Computed values

C2H8NO2P (P21/c) by r2SCAN+rVV10 → calculated electronic band gap 5.60 eV
Hf3CP (Cmcm, orthorhombic) by r2SCAN (remark: metallic, and in good metals electrons carry most of the heat) → B/G 1.58, compressional wave velocity 5.23 km/s, shear-wave speed cs 3.07 km/s, average sound speed v_avg 3.40 km/s, Debye temperature θD 403 K, glass limit of κ_lat 1.0 W/m-K
Cs2MgPu2Se6 (C2/m, monoclinic) by r2SCAN+rVV10 → onset of opposite-spin states below the top of the valence band 0.49 eV, CBM offset between the two spin channels 1.40 eV
CuInSe2 (P3m1, trigonal), T = 300 K by r2SCAN+rVV10 → median free path ℓ of the phonons that carry heat 56 nm, median vg of heat-carrying phonons 1.7 km/s, median phonon lifetime (heat-carrying modes) 33 ps
SrLa2O2(O2)2 (C2/m) by r2SCAN → magnetic moment per atom 0.00 Bohr magnetons per atom
Li2YPO (P4/mmm, tetragonal) by r2SCAN → in-plane (ab) electron effective mass 0.059 m0, electron effective mass along c 9.6 m0
LaLiCdAs2 (P3m1, trigonal), -1.5% (0001) biaxial strain by r2SCAN → electron band mass 0.47 m0
Cd3(PO4)2 (P2_1/c, monoclinic) by HSE06 → calculated electronic band gap 4.06 eV
La2Ni15Al2 (R-3m, rhombohedral) by r2SCAN → occupation n_3p per Al atom 2.4, occupied Al 3p band centre relative to EF -4.51 eV
KGaCr2O8 (C2/m, monoclinic), neutral K self-interstitial (K_i), 36-site supercell by BLYP → net spin magnetisation per cell 1 Bohr magnetons, maximum local spin moment 0.247 Bohr magnetons
sapphire (Al2O3), pair made of a Mg dopant on an Al site and a Ga dopant on an Al site (MgAl–GaAl) by PBE0 (remark: some electrons of Ga_Al–Mg_Al(-3) may be the host's own; some electrons of Ga_Al(-2) may be the host's own) → Eb ((Ga_Al–Mg_Al)³⁻ from Ga_Al²⁻ + Mg_Al⁻, positive means attraction) -0.73 eV
KSm(SO4)2·H2O (P2_1/c, monoclinic) by r2SCAN (remark: 4f levels left out) → E_above_hull 2 meV/atom, ρ_calc 3.48 g/cm^3
NaScBi2O6 (R3, rhombohedral) by r2SCAN+D3(BJ) (remark: without LO-TO splitting) → top zone-centre optical mode 571 cm⁻¹
cubic perovskite SrNiO3 by r2SCAN+U → mean atomic volume 11.2 Å³ per atom
SrLa2In3 (P4/mmm, tetragonal) by r2SCAN → reflectivity (450 nm) 59 %, reflectivity (550 nm) 63 %, reflectivity (633 nm) 62 %, reflectivity (650 nm) 62 %
YAl (Cmcm), (010) surface, ending in Y over Al by r2SCAN → half the trace of the surface stress tensor (tensile positive) 0.7 N/m
Be3N2 (Ia-3, cubic), (111)-oriented surface, terminated by 3 Be, with 3 Be and 6 Be beneath, from the bulk band edges by r2SCAN → surface electron affinity χ 0.68 eV
B18H16S2 (P21/c) by HSE06 → calculated direct band gap 5.08 eV, calculated energy gap including spin-orbit interaction 5.07 eV
MgCd6S3Se4 (R3m) by PET-OMAD-S (machine-learned potential) → lowest zone-center optical phonon frequency (negative if imaginary) 32.52 cm⁻¹
NpF5 (C2/c, monoclinic) by r2SCAN+rVV10 → magnetic moment per atom 0.33 Bohr magnetons per atom
V9Zn2Si16 (C2), middle pair by r2SCAN → electronic DOS in a window of about ±0.4 eV centered on the Fermi energy 0.406 states/eV per atom, defect pairing energy (negative when pairing is favourable) 0.152 eV
BaLaThCu3Sb4 (Cc), temperature: 300, bands: hse06, carriers: holes, doping: 19 by perturbation theory (r2SCAN) → ion-clamped dielectric constant passed to AMSET 22.0
Pb2ScSbO6 (R3, rhombohedral) by r2SCAN → mean atomic volume 17.2 Å³ per atom
ZrFe4Al (F-43m, cubic) by r2SCAN → mean imaginary relative permittivity ε″ due to interband transitions in the 800–2500 nm range 50.5, average 700–1350 nm optical absorption per particle volume for a small spherical nanoparticle in water 4.5 μm² per μm³, average 400–700 nm optical absorption per particle volume for a small spherical nanoparticle in water 13.9 μm² per μm³